La₅InGa₄ intermetallic (P4/mmm)
functional: r2SCAN
wavelength (dip in reflectance): 630 nm
reflectance (dip in reflectance): 58 %

CrMn₃Ni₂ intermetallic (Amm2)
functional: PBEsol
remark: doubtful: two programs disagree under PBEsol
extinction coefficient at 589 nm: 5.682
extinction coefficient at 193 nm: 2.225